DFT results

Dy₂GeAt₂ (R3̄m, rhombohedral) | r²SCAN+rVV10 (remark: 4f levels left out) | energy above hull 0.0 meV/atom | density 8.11 g/cm³ | formation energy with spin-orbit coupling -1.200 eV/atom
YNiRhGa2 (P4/nmm) | r2SCAN | volume 17 Å³/atom
CuAg₄Ga₂ (Cmmm, orthorhombic) | r2SCAN | mean Bader basin volume (Cu) 13.2 Å³ | mean Bader basin volume (Ag) 18.9 Å³ | mean Bader basin volume (Ga) 14.7 Å³
Y₂CoC (Immm, orthorhombic) | r²SCAN+rVV10 | mean Bader charge (Y) 1.12 e | mean Bader charge (Co) -0.49 e | mean Bader charge (C) -1.75 e